{"compound": "PtPd3S4", "space_group": "No. 84", "method": "r²SCAN", "band-gap shift per unit pressure [meV/GPa]": 8.6, "calculated volume deformation potential of the band gap aV [eV]": -1.15, "calculated rate of change of the minimum vertical gap with the natural logarithm of volume [eV]": -1.15, "bulk modulus B [GPa]": 133}
{"compound": "SnAg2F8", "space_group": "No. 12", "method": "r²SCAN", "band-gap shift per unit pressure [meV/GPa]": -28.2, "calculated volume deformation potential of the band gap aV [eV]": 1.14, "calculated rate of change of the minimum vertical gap with the natural logarithm of volume [eV]": 1.16, "logarithmic volume derivative of the magnetic moment": 0.13, "bulk modulus B [GPa]": 40.4}
{"compound": "Rb2KInF6", "space_group": "P21/c", "method": "r²SCAN", "band-gap shift per unit pressure [meV/GPa]": 82.5, "calculated volume deformation potential of the band gap aV [eV]": -3.08, "calculated rate of change of the minimum vertical gap with the natural logarithm of volume [eV]": -3.99, "bulk modulus B [GPa]": 37.3}
{"compound": "MnK4Br6", "space_group": "No. 167", "method": "r2SCAN+U+rVV10", "band-gap shift per unit pressure [meV/GPa]": 107, "calculated volume deformation potential of the band gap aV [eV]": -1.99, "calculated rate of change of the minimum vertical gap with the natural logarithm of volume [eV]": 1.06, "logarithmic volume derivative of the magnetic moment": 0.01, "bulk modulus B [GPa]": 18.6}